Calculated properties

Within r²SCAN, stannite Cu$_{2}$CdGeS$_{4}$ is found to have a hole mass (in the ab plane) of 0.90 m_e and a hole mass (along c) of 0.85 m_e. Zr$_{2}$ZnP in #11 was studied in r²SCAN, where its absorption of a small sphere in water (400 to 700 nm) equals 14 μm²/μm³ and its absorption of a small sphere in water (700 to 1350 nm) equals 6.0 μm²/μm³. K$_{3}$Bi$_{3}$HfSe$_{8}$ in #166 was studied in r2SCAN+rVV10, where its rms displacement along one axis at 298 K (K) equals 0.144 Å, its rms displacement along one axis at 298 K (Bi) equals 0.112 Å, its rms displacement along one axis at 298 K (Hf) equals 0.109 Å and its rms displacement along one axis at 298 K (Se) equals 0.106 Å. TlFeO3 in Pnma was studied in r2SCAN+U, where its bulk modulus equals 182 GPa. Ag$_{2}$BrF$_{2}$ in #71 was studied in r²SCAN, where its interband ε2 (0.5 eV) equals 0.96, its interband ε2 (0.75 eV) equals 3.5, its interband ε2 (1 eV) equals 7.3, its interband ε2 (1.25 eV) equals 5.0, its interband ε2 (1.5 eV) equals 5.9 and its interband ε2 (2 eV) equals 1.6. Na6HgCl8 in Fm-3m was studied in r²SCAN, where its electron density of states mass equals 0.66 m_e, its effective density of conduction states at 300 K equals 1.3e+19 per cm³, its distance to the next conduction band equals 2.76 eV, its hole mass equals 3.1 m_e, its hole density of states mass equals 11 m_e and its effective density of valence states at 300 K equals 8.9e+20 per cm³. Ti$_{2}$CuZn in #123 was studied in r²SCAN, where its mean Bader charge (Ti) equals 1.06 e, its mean Bader charge (Cu) equals -1.16 e and its mean Bader charge (Zn) equals -0.96 e. BaSr$_{2}$LaRh in #123 was studied in r²SCAN, where its interband ε2 (0.5 eV) equals 49, its interband ε2 (0.75 eV) equals 33, its interband ε2 (1 eV) equals 22, its interband ε2 (1.25 eV) equals 17, its interband ε2 (1.5 eV) equals 13 and its interband ε2 (2 eV) equals 12. Within r²SCAN, the (111) facet of V$_{4}$MnCo$_{3}$ in #229 is found to have a surface energy of 2.92 J/m2. stibiocolumbite (NbSbO$_{4}$) was studied in r²SCAN, where its strongest Raman line equals 592 cm-1, its strongest Raman line percent of area equals 21, its strongest Raman line efficiency equals 1500 ×10⁻⁹ per cm per sr, its total Raman efficiency equals 7300 ×10⁻⁹ per cm per sr and its mean electronic permittivity equals 5.63. Within r2SCAN+rVV10, SnS$_{2}$ in #43 is found to have a magnetic moment of 0.00 μB/atom. A neutral P vacancy (site 2 of 3) in Ga7P3As2Sb2 in Cm (42-atom cell) was studied in SOGGA (remark: doubtful: the moment doesn't fit the electron count, so bands are partly filled on this k-mesh), where its net spin moment of the cell equals 0.532 μB and its largest spin moment on one atom equals 0.037 μB. Within TASK, GaVO$_{4}$ in #82 is found to have a calculated smallest direct gap of 4.474 eV. Ni$_{6}$Si$_{2}$B in #189 was studied in r²SCAN, where its elastic constant (C11) equals 362 GPa, its elastic constant (C12) equals 173 GPa, its elastic constant (C13) equals 209 GPa, its elastic constant (C33) equals 244 GPa and its elastic constant (C44) equals 140 GPa. Within BEEF-vdW, SiSb$_{4}$Se$_{7}$ in #164 is found to have a volume of 28.3 Å³/atom. Within derived from r2SCAN and from the RPA on the volume (on r2SCAN's orbitals), monoclinic AgO is found to have a shrinkage by the RPA of 0.2 %. AgAuBr$_{2}$F$_{3}$ in #2 was studied in r²SCAN, where its electrons per atom (filled shells, F 2p) equals 5.6 and its band centre from the valence band top (filled shells, F 2p) equals -3.18 eV. Within r²SCAN, Th3Co3Sb4 in I-43d is found to have a largest atomic moment of 1.08 μB, a magnetisation of 0.16 T, a size of the spin polarisation at Fermi level of 100 % and a lead of parallel spins over the best other order of 22 meV per magnetic atom. La7GdO12 in I212121 was studied in r2SCAN shifted to the HSE06 gap, where its refractive index at long wavelengths equals 1.95, its electronic permittivity equals 3.79, its refractive index at 589 nm equals 1.98, its birefringence at long wavelengths equals 0.003, its birefringence at 589 nm equals 0.003 and its Abbe number equals 37. NiSc7Br12 in R-3 was studied in r2SCAN+rVV10, where its elastic constant (C15) equals -0.7 GPa. Within PBEsol+SOC, Cr$_{4}$SnS$_{8}$ in #216 (++−− spin pattern) is found to have a largest spin moment on one atom of 2.587 μB, a largest orbital moment on one atom, in size of 0.022 μB and an energy relative to the parallel start of 15.72 meV per Cr atom. The (150) facet of SrNiIn$_{4}$ in #63 (ISPIN = 1) was studied in r²SCAN, where its surface energy equals 0.78 J/m2. Within r2SCAN+U, elpasolite Cs$_{2}$LiCeBr$_{6}$ is found to have an energy above hull of 1 meV/atom and a density of 4.13 g/cm³. CsRbKSb in #164 was studied in r2SCAN+rVV10, where its formation energy equals -0.56 eV/atom.